DFT results

Sc$_4$As$_3$S in Cmmm, using the Sc$_4$P$_3$S cell parameters
functional: r2SCAN
density of states within about 0.2 eV of the Fermi energy: 0.209 states/eV per atom

TiSnPtSe$_6$ in P3m1, (0001) in-plane biaxial strain of +3.6%
functional: PBEsol
density of states within about 0.2 eV of the Fermi energy: 0.293 states/eV per atom

BaAgCl$_6$ in R$\bar{3}$m
functional: PBEsol
density of states within about 0.2 eV of the Fermi energy: 0.334 states/eV per atom
polycrystalline shear modulus in the Voigt-Reuss-Hill approximation: 8.53 GPa
isotropic Young's modulus in the Voigt–Reuss–Hill (VRH) scheme: 23.30 GPa
elastic constant C$_{11}$: 35.41 GPa
elastic constant C$_{12}$: 16.78 GPa
elastic constant C$_{13}$: 26.49 GPa

MoTaAlC in P$\bar{6}$m2
functional: HSE06
density of states within about 0.2 eV of the Fermi energy: 0.311 states/eV per atom

Y$_2$ScCu$_3$ in P4/mmm, (101) facet, 9.6 Å thick film
functional: r2SCAN
density of states within about 0.2 eV of the Fermi energy: 0.711 states/eV per atom

In$_3$Al$_2$NAs$_4$ in R3m, using the In$_3$Al$_2$NP$_4$ cell parameters
functional: rSCAN
density of states within about 0.2 eV of the Fermi energy: 0.043 states/eV per atom

BaMgCu in P4/nmm, (001) in-plane biaxial strain of -1%
functional: r2SCAN
density of states within about 0.2 eV of the Fermi energy: 0.710 states/eV per atom
average in-plane normal stress (+ tensile, − compressive): -0.413 GPa

Ta$_3$Nb$_3$Ir$_2$ in Pmm2
functional: optB88-vdW
density of states within about 0.2 eV of the Fermi energy: 0.580 states/eV per atom

NaO3 in P21, at 10 GPa
functional: mBEEF
remark: doubtful: the cells may differ in a second way, such as a distortion that only some of them made, so their differences needn't come from the stated change
density of states within about 0.2 eV of the Fermi energy: 0.549 states/eV per atom

Y$_2$AgCu in P4/mmm
functional: HSE06
density of states within about 0.2 eV of the Fermi energy: 0.519 states/eV per atom
avg. Fermi velocity v$_F$: 5.955 10⁵ m/s
polycrystalline shear modulus in the Voigt-Reuss-Hill approximation: 33.07 GPa
isotropic Young's modulus in the Voigt–Reuss–Hill (VRH) scheme: 85.21 GPa
elastic constant C$_{11}$: 112.1 GPa
elastic constant C$_{12}$: 42.68 GPa

IrRh$_6$In in P4/mmm, uniaxial [001] strain of -1.5%
functional: WC
density of states within about 0.2 eV of the Fermi energy: 0.910 states/eV per atom

Hf$_2$Ti$_3$Rh in R$\bar{3}$m
functional: r2SCAN
density of states within about 0.2 eV of the Fermi energy: 1.302 states/eV per atom
free-carrier plasma energy averaged over all directions: 2.830 eV
ħω_p,ab: 2.727 eV
intraband plasma frequency ω$_p$ (E ∥ c): 3.025 eV
product of resistivity and electron mean free path, averaged over directions: 14.07 10⁻¹⁶ Ω m²
product of resistivity and electron mean free path in the ab plane: 14.23 10⁻¹⁶ Ω m²

MgNiP in P4/nmm
functional: HLE17
density of states within about 0.2 eV of the Fermi energy: 0.503 states/eV per atom

AgInSn$_2$ in P4/mmm, strained +2.25% in shear between [100] and [001]
functional: r2SCAN
density of states within about 0.2 eV of the Fermi energy: 0.399 states/eV per atom
avg. Fermi velocity v$_F$: 9.689 10⁵ m/s
strain energy: 0.149 meV per atom
τ$_{shear}$: 0.059 GPa

Mn$_2$AuGe in P4/mmm
functional: MS-B86bl
density of states within about 0.2 eV of the Fermi energy: 0.570 states/eV per atom
avg. Fermi velocity v$_F$: 4.317 10⁵ m/s
spin polarisation of the electronic states near the Fermi level: -43.15 %
maximum local spin moment: 3.955 Bohr magnetons

1T-titanium ditelluride in P$\bar{3}$m1
functional: LDA (VWN)
density of states within about 0.2 eV of the Fermi energy: 0.537 states/eV per atom
avg. Fermi velocity v$_F$: 3.775 10⁵ m/s

In$_3$AlAs$_4$ in Cmmm
functional: r2SCAN
density of states within about 0.2 eV of the Fermi energy: 0.501 states/eV per atom

Gd$_3$O in P6$_3$22
functional: r2SCAN
density of states within about 0.2 eV of the Fermi energy: 0.584 states/eV per atom
spin polarisation of the electronic states near the Fermi level: 44.65 %
polycrystalline shear modulus in the Voigt-Reuss-Hill approximation: 33.16 GPa
isotropic Young's modulus in the Voigt–Reuss–Hill (VRH) scheme: 85.04 GPa
elastic constant C$_{11}$: 110.5 GPa
elastic constant C$_{12}$: 52.14 GPa

In$_2$Ga$_2$PSb$_3$ in P4mm
functional: HSE06
density of states within about 0.2 eV of the Fermi energy: 0.421 states/eV per atom

BaTiSe3 in P63/mmc
functional: optB88-vdW+SOC
remark: doubtful
density of states within about 0.2 eV of the Fermi energy: 0.346 states/eV per atom

zirconium monogermanide in Fm$\bar{3}$m
functional: PBEsol
density of states within about 0.2 eV of the Fermi energy: 0.250 states/eV per atom
avg. Fermi velocity v$_F$: 4.722 10⁵ m/s
free-carrier plasma energy averaged over all directions: 2.725 eV
product of resistivity and electron mean free path, averaged over directions: 34.18 10⁻¹⁶ Ω m²

ZrIrLiAl in F-43m
functional: r2SCAN
density of states within about 0.2 eV of the Fermi energy: 0.931 states/eV per atom
avg. Fermi velocity v$_F$: 2.559 10⁵ m/s
polycrystalline shear modulus in the Voigt-Reuss-Hill approximation: 66.48 GPa
isotropic Young's modulus in the Voigt–Reuss–Hill (VRH) scheme: 173.1 GPa
elastic constant C$_{11}$: 211.8 GPa
elastic constant C$_{12}$: 112.2 GPa

HfAu$_5$ in Cmmm
functional: MS-PBEl
density of states within about 0.2 eV of the Fermi energy: 0.430 states/eV per atom

TaV$_2$C$_2$ in R$\bar{3}$m
functional: PBEsol
density of states within about 0.2 eV of the Fermi energy: 0.517 states/eV per atom
polycrystalline shear modulus in the Voigt-Reuss-Hill approximation: 141.4 GPa
isotropic Young's modulus in the Voigt–Reuss–Hill (VRH) scheme: 357.9 GPa
elastic constant C$_{11}$: 496.5 GPa
elastic constant C$_{12}$: 113.2 GPa
elastic constant C$_{13}$: 155.5 GPa

ZrNbSi$_2$Bi$_2$ in P4mm, uniaxial [001] strain of +2.4%
functional: optB88-vdW
density of states within about 0.2 eV of the Fermi energy: 0.318 states/eV per atom

MoV$_2$S$_6$ in R$\bar{3}$, +2.4% axial strain along [11$\bar{2}$0] at fixed cross-section
functional: r2SCAN+rVV10
density of states within about 0.2 eV of the Fermi energy: 0.617 states/eV per atom
strain energy: 5.438 meV per atom
uniaxial tensile stress (negative in compression): 3.983 GPa

D0a TiCu$_3$, uniaxial [100] strain of -0.5%
functional: LDA
density of states within about 0.2 eV of the Fermi energy: 0.666 states/eV per atom

SrZrPt$_2$ in P4/mmm
functional: HISS
density of states within about 0.2 eV of the Fermi energy: 0.490 states/eV per atom
avg. Fermi velocity v$_F$: 5.477 10⁵ m/s

Sc2Co3Ga in R-3m, +0.5% uniaxial strain along [1-100]
functional: PBEsol
density of states within about 0.2 eV of the Fermi energy: 1.208 states/eV per atom
strain energy: 0.193 meV per atom
uniaxial tensile stress (negative in compression): 0.967 GPa

HfZrNbS$_6$ in P312, isolated sheet, layer count 1
functional: optB86b-vdW
density of states within about 0.2 eV of the Fermi energy: 0.521 states/eV per atom

Mo$_2$Rh$_2$Pt$_5$ in C2/m, (100) facet, 16.5 Å thick film
functional: vdW-DF2
density of states within about 0.2 eV of the Fermi energy: 0.957 states/eV per atom

MgHfAs$_2$, (11$\bar{2}$0) surface slab, ≈8-Å-thick layer with the outermost As substituted by Bi, indices in the ordered crystal's lattice basis
functional: PBEsol
density of states within about 0.2 eV of the Fermi energy: 0.398 states/eV per atom